Computed values

Calculations on tetragonal barium molybdate with vdW-DF3-opt1 yield a volume of the conventional unit cell (Z = 4) of 392.2 Å³.
Calculations on CuBSeS (P-4) with r2SCAN meta-GGA yield a unit-cell volume (16 atoms) of 247.0 Å³.
Calculations on monoclinic MnCr3V6 (P21/m, No. 11) with r2SCAN meta-GGA yield a unit cell volume of 254.0 Å³, a number of formula units Z of 2 and a volume per atom of 12.70 Å³.
With r2SCAN meta-GGA, we obtain for orthorhombic HfAg2GeO5 (Pnma, No. 62) a unit cell volume of 476.3 Å³ and a number of formula units Z of 4.
With r2SCAN meta-GGA, we obtain for monoclinic SnPd4Si3 (Pm, No. 6) a unit cell volume of 128.0 Å³ and a number of formula units Z of 1.
Calculations on hexagonal TaHfCAs (P63mc, No. 186) with r2SCAN meta-GGA yield a cell volume (8 atoms) of 119.0 Å³.
Calculations on monoclinic CdCaB2O5 (Pc, No. 7) with r2SCANh yield a unit cell volume of 206.3 Å³, a number of atoms in the cell of 18 and a volume per atom of 11.46 Å³.
With DFT-LDA, we obtain for tetragonal Pd4Nb (I4/m, No. 87) a unit cell volume of 145.4 Å³ and a number of atoms in the cell of 10.
Calculations on monoclinic CoSbSe (P2/m, No. 10) with DFT-LDA yield a unit cell volume of 106.8 Å³, a number of atoms in the cell of 6 and a volume per atom of 17.80 Å³.
With r2SCAN+D4, we obtain for tetragonal AlRe2 (I4/mmm, No. 139) a unit cell volume (Z = 2) of 84.60 Å³.
With HSE06 hybrid DFT, we obtain for Hf4TiW (Amm2) a unit cell volume (Z = 2) of 247.7 Å³ and a volume per atom of 20.64 Å³.
Calculations on MgAl (P4/nmm) with DFT (PBEsol) yield a volume of the unit cell of 76.72 Å³ and a number of atoms in the cell of 4.
Calculations on trigonal Sn4HfS4Se6 (P3m1, No. 156) with rev-vdW-DF2 yield a cell volume V of 371.6 Å³ and a number of atoms in the cell of 15.
Calculations on Li2Zn3O4 (P-4m2) with r2SCAN meta-GGA yield a unit cell volume (Z = 2) of 189.7 Å³ and a volume per atom of 10.54 Å³.
Calculations on tetragonal In4AsSb3 (I-42m, No. 121) with MACE-MPA-0 (machine-learned potential) yield a unit cell volume (16 atoms) of 551.8 Å³ and a volume per atom of 34.49 Å³.
Calculations on orthorhombic Al4NiRu3 (Pmmm, No. 47) with OFR2 yield a volume of the conventional unit cell of 102.8 Å³ and a number of formula units Z of 1.
With r2SCAN meta-GGA, we obtain for PmUSn3 (C2/m) a conventional cell volume (20 atoms) of 560.2 Å³.
With HSE06+D3, we obtain for trigonal Bi4As2O3 (P-3m1, No. 164) a volume of the conventional unit cell (Z = 1) of 185.5 Å³.
Calculations on MgCdSSe (R3m) with DFT (PBEsol) yield a unit cell volume (hexagonal axes, 12 atoms) of 239.8 Å³.
With PET-OMAD-S (machine-learned potential), we obtain for Mg2Cd4Se3STe2 (P1) a unit cell volume of 346.4 Å³ and a number of atoms in the cell of 12.
Calculations on Mo2CoAs3 (R-3c) with r2SCAN+rVV10 yield a unit cell volume (hexagonal axes, 72 atoms) of 1127 Å³.
With DFT (PBEsol), we obtain for monoclinic OsMn4Si (P2/m, No. 10) (remark: doubtful: it relaxed to a cell whose proportions differ from the given one's by over 8%) a volume of the conventional unit cell of 69.16 Å³ and a number of atoms in the cell of 6.
With r2SCAN meta-GGA, we obtain for tetragonal RhTi4N2 (I4/mmm, No. 139) a unit cell volume (14 atoms) of 170.2 Å³ and a volume per atom of 12.16 Å³.
Calculations on cubic sodium bromate (P213, No. 198) with r2SCAN+D3 yield a conventional cell volume of 290.2 Å³, a number of formula units Z of 4 and a volume per atom of 14.51 Å³.
Calculations on orthorhombic strontium zinc oxide (Pnma, No. 62) with DFT (PBEsol) yield a volume of the unit cell (Z = 4) of 216.2 Å³.
Calculations on tetragonal InIr2Ge (P4/mmm, No. 123) with HSE06 hybrid DFT yield a volume of the unit cell of 61.75 Å³, a number of formula units Z of 1 and a volume per atom of 15.44 Å³.
With optB88-vdW, we obtain for Ti2VAg (P42/mmc) a cell volume of 126.6 Å³ and a number of formula units Z of 2.
With DFT (PBEsol), we obtain for cubic MnMoAs (P-43m, No. 215) a volume of the unit cell of 181.0 Å³, a number of atoms in the cell of 12 and a volume per atom of 15.09 Å³.
With HSE06 hybrid DFT, we obtain for trigonal Mn9SiGe2 (P-3m1, No. 164) (remark: doubtful: the cell isn't fully relaxed) a unit cell volume (12 atoms) of 197.0 Å³.
With r2SCAN meta-GGA, we obtain for tetragonal PtPd2 (I4/mmm, No. 139) a unit cell volume (Z = 2) of 90.42 Å³.
Calculations on monoclinic Cu3Ag2Ir (P2/m, No. 10) with SevenNet-l3i5 (machine-learned potential) yield a volume of the conventional unit cell (6 atoms) of 86.52 Å³.
Calculations on orthorhombic TlAgS2 (Amm2, No. 38) with PET-OMat-S (machine-learned potential) yield a unit cell volume of 852.7 Å³, a number of atoms in the cell of 32 and a volume per atom of 26.65 Å³.